Calculated properties

Formula, Space group, Case, Theory, Remark, Result
Y4BCl5, "C2/m, monoclinic", -, r²SCAN+rVV10, -, luminous transmittance T_lum for a 10 nm thin film 55 %; spectral width of the hyperbolic regime 0.67 eV; mean imaginary part of the interband dielectric function from 800 to 2500 nm 1.8
FrCuCoS2, "I-4m2, tetragonal", -, r2SCAN, -, Co spin moment magnitude (with SOC) 2.18 μB
ordered Mg0.2Cd0.2Hg0.6O, "Cm, monoclinic", -, r2SCAN, -, DOS near E_F (about ±0.4 eV) 0.125 states/eV per atom
CsKTe, R-3m, -, LDA, -, bulk modulus K 14 GPa
Zr2CuSb3, "P-4m2, tetragonal", -, PBEsol + SOC, -, electron–phonon mass-enhancement parameter λ 0.43; relative contribution of the three lowest phonon branches to λ 34 %; SC transition temperature (Tc) 0.39 K; anisotropic superconducting transition temperature 0.43 K; superconducting transition temperature from the McMillan formula 0.45 K; superconducting transition temperature from the Allen–Dynes formula 0.46 K
TlAg2SrF8, "P2/m, monoclinic", -, HSE06, -, magnitude of the largest Ag magnetic moment within atomic spheres 0.34 μB
Hf2GaSb3, "P-4m2, tetragonal", -, PBEsol + SOC, -, median phonon energy weighted by contribution to the resistivity at 77 K 13 meV
HfRhPtGa, I-4m2, -, r2SCAN, -, bulk resistivity times mean free path along the axis where the product is largest 67.5 ×10⁻¹⁶ Ω m²
La2PtO2, I4/mmm, -, r²SCAN shifted to the HSE06 gap, -, calculated offset of the absorption onset above the band gap 0.04 eV; threshold energy for direct absorption of 10 per micrometer 1.57 eV; direct contribution to the absorption coefficient at 589 nm 36 per μm; maximum theoretical PV efficiency for a 0.5-micrometer-thick absorber (direct absorption only) 31.5 %
MnBr2, P-3m1, -, r²SCAN + SOC, -, magnetic anisotropy constant K -0.30 MJ/m³; magnetocrystalline anisotropy energy -0.15 meV per magnetic atom
Mo9NiSi6, "I-42m, tetragonal", -, r2SCAN, -, molybdenum 4d density of states at the Fermi energy per eV per molybdenum atom 0.72; nickel 3d density of states at the Fermi energy per eV per nickel atom 0.65; silicon 3p density of states at the Fermi energy per eV per silicon atom 0.10
Nb5S2, "I4/mmm, tetragonal", -, r²SCAN+rVV10, -, Fermi-level density of states 0.68 per eV per atom
Cu5PdS4, Pmmn, -, r2SCAN, -, dip position in the reflection spectrum 520 nm; reflectance at the dip 18 %
Sr3NiNb2O9, "P-3m1, trigonal", -, PBEsol, doubtful, hole eff. mass (directional harmonic avg.) 1.137 m_e
"amorphous silicon-nitrogen (57 at.% Si and 43 at.% N, mass density 2.510 g cm⁻³)", -, -, r²SCAN+rVV10, a learned potential made the glass, specific heat capacity in the harmonic approximation at 100 K 0.206 J g⁻¹ K⁻¹; specific heat capacity in the harmonic approximation at 150 K 0.368 J g⁻¹ K⁻¹; specific heat capacity in the harmonic approximation at 200 K 0.508 J g⁻¹ K⁻¹; specific heat capacity in the harmonic approximation at 250 K 0.623 J g⁻¹ K⁻¹; specific heat capacity in the harmonic approximation at 300 K 0.716 J g⁻¹ K⁻¹; specific heat capacity in the harmonic approximation at 400 K 0.847 J g⁻¹ K⁻¹
Zr2MoO4(PO4)2, "Pbcn, orthorhombic", -, r²SCAN shifted to the HSE06 gap, -, threshold energy for direct absorption of 1 per micrometer 4.82 eV; calculated offset of the absorption onset above the band gap 0.11 eV; threshold energy for direct absorption of 10 per micrometer 5.29 eV; direct contribution to the absorption coefficient at 589 nm 0.00 per μm; maximum theoretical PV efficiency for a 0.5-micrometer-thick absorber (direct absorption only) 0.0 %
La2Ta3Si4, "P21/c, monoclinic", -, r2SCAN, -, average volume per atom 19.2 Å^3/atom
PtRuNiSi3, "Pm, monoclinic", -, HSE06, -, E_f -0.64 eV atom⁻¹
ScHf3Se8, C2/m, -, r²SCAN+rVV10, -, shortest Hf–Se bond length 2.66 Å; shortest Sc–Se bond length 2.69 Å
Sr2GaTaO6, "I4/m, tetragonal", "N replacing O, site 4e at 0 0 0.25, in the growth that favours it most", r²SCAN with HSE06 band edges, further charges may be stable, formation energy (E_F = E_g/2) 1.43 eV
Pr(NH2SO3)3·2H2O, "P-1, triclinic", -, r²SCAN+rVV10, -, bulk modulus K 28 GPa
La4Ni3O10, "I4/mmm, tetragonal", -, r2SCAN, -, shear modulus G 94 GPa; E 241 GPa
Cu2Cr3HfSe8, "R-3m, rhombohedral", -, r²SCAN + SOC, -, orbital contribution to the Cu magnetic moment with spins oriented along the c axis 0.006 μB; orbital contribution to the Hf magnetic moment with spins oriented along the c axis -0.004 μB; orbital moment μ_L of Cu for spins parallel to the a axis 0.005 μB; orbital moment μ_L of Hf for spins parallel to the a axis -0.001 μB
Cu2ZnSnSSe3, P1, "Cl substituting for S, 1 in 4", r2SCAN, -, ΔE_sub 0.44 eV